Computed values

crystal  space group  method  refractive index at long wavelengths  electronic permittivity  refractive index at 589 nm  birefringence at long wavelengths  birefringence at 589 nm  onset of direct absorption at 1 per μm [eV]
Ba2MgAs2  #36  r2SCAN+rVV10 shifted to the HSE06 gap  2.85  8.13  3.49  0.085  0.154  1.66
RbAgTe  Pmma  r2SCAN+rVV10 shifted to the HSE06 gap  2.34  5.49  2.62  0.492  0.771  2.58